DFT results

Compound	Space group	Method	Result
AlNbO4	Pbcn, #60	HSE	optical permittivity ε_opt 4.69; refractive index 2.16; birefringence 0.141; sub-bandgap reflectance 0.135; electronic polarisability 7.92 Å³ per formula unit
CdPbSSe	P-6m2, #187	HSE	theoretical min. direct gap 1.118 eV
Rb2HfI2Cl4	I4/mmm, #139	r2SCAN+rVV10	ab-plane effective electron mass 2.3 m₀; electron effective mass along [001] 0.95 m₀
BaAu4Si	Cmcm	r²SCAN	DOS at the Fermi level (SOC included) 0.28 per eV per atom